First-principles data

MACE-MPA-0 (machine-learned potential) predicts that intermetallic W₂AgCuAl₈ in P312, trigonal has a bulk modulus B_0 of 133 GPa. PBEsol gives calcium cadmium oxide (Ca₂CdO₃) in Immm, orthorhombic a bulk modulus B_0 of 123 GPa. r2SCAN predicts that Cu₇Zr₁₆N₁₆Se₁₂ in R3m, rhombohedral has a bulk modulus B_0 of 140 GPa. PBEsol predicts that intermetallic NbMoRu in P4/nmm, tetragonal has a bulk modulus B_0 of 247 GPa. r2SCAN predicts that scandium rhodium silicide (Sc₃RhSi₃) in Pnma, orthorhombic has a bulk modulus B_0 of 127 GPa. r2SCAN predicts that lanthanum platinum silicide (LaPt₂Si₂) in I4/mmm, tetragonal has a bulk modulus B_0 of 137 GPa. MACE-MPA-0 (machine-learned potential) predicts that TaPt2Al5 in I4/mmm has a bulk modulus B_0 of 146 GPa. r2SCAN predicts that intermetallic TaMn₃Ni₁₂ in P4/mmm, tetragonal has a bulk modulus B_0 of 196 GPa.